DFT results

- intermetallic Co2NiRu5 (space group I4/mmm): PBEsol net magnetic moment μ 0.15 μ_B/atom
- lead bismuth vanadium oxide PbBiVO5 (space group C2/m): r2SCAN net magnetic moment μ 0.00 μ_B/atom
- HfCrSi2C4 (space group P3m1), lattice parameters set to HfTaSi2C4 values: PBEsol net magnetic moment μ 0.25 μ_B/atom
- YGe3 (space group Cmcm): r2SCAN net magnetic moment μ 0.00 μ_B/atom
- BaSrYCu4O8 (space group Amm2): r2SCAN net magnetic moment μ 0.00 μ_B/atom
- Heusler Ni2TiAl: BEEF-vdW net magnetic moment μ 0.00 μ_B/atom
- Gd2Mo3O12 (space group Pba2): r2SCAN (remark: the magnetic order is undecided) net magnetic moment μ 0.00 μ_B/atom
- Si3PON5 (space group Pc): r2SCAN net magnetic moment μ 0.00 μ_B/atom
- intermetallic Ta2NbRh (space group Fm-3m): revTPSS net magnetic moment μ 0.00 μ_B/atom
- FeTi6GeO16 (space group Pmmn): r2SCAN+U net magnetic moment μ 0.00 μ_B/atom
- ZrCo6Zn6 (space group Immm): r2SCAN net magnetic moment μ 0.73 μ_B/atom
- intermetallic TiTaMg2 (space group P4/mmm): PBEsol net magnetic moment μ 0.21 μ_B/atom
- vanadium silver arsenide VAg2As2 (space group R-3m): r2SCAN+rVV10 net magnetic moment μ 0.00 μ_B/atom
- Al10Si2O19 (space group Pm): r2SCAN+rVV10 net magnetic moment μ 0.00 μ_B/atom
- europium rhenium oxide Eu6ReO12 (space group R-3): r2SCAN net magnetic moment μ 1.95 μ_B/atom
- Y2Sc4WN8 (space group Cm): r2SCAN net magnetic moment μ 0.00 μ_B/atom
- intermetallic Li4BaBi2 (space group R-3m): r2SCAN+rVV10 net magnetic moment μ 0.00 μ_B/atom
- hafnium titanium carbide Hf2Ti2C3 (space group R-3m): PBEsol net magnetic moment μ 0.00 μ_B/atom
- lead indium chromium fluoride PbIn2CrF8 (space group P-1): r2SCAN+U net magnetic moment μ 0.33 μ_B/atom
- sodium thallium plutonium chloride NaTlPuCl6 (space group P-31c): r2SCAN+U net magnetic moment μ 0.44 μ_B/atom
- indium aluminum phosphide InAl2P3 (space group Imm2): r2SCAN+rVV10 net magnetic moment μ 0.00 μ_B/atom
- sodium manganese titanium selenide Na2MnTiSe4 (space group P2/m): r2SCAN net magnetic moment μ 0.62 μ_B/atom
- titanium rhodium silicide TiRhSi (space group Pnma): r2SCAN net magnetic moment μ 0.00 μ_B/atom
- intermetallic Mg2ZrCu (space group P4mm): r2SCAN net magnetic moment μ 0.20 μ_B/atom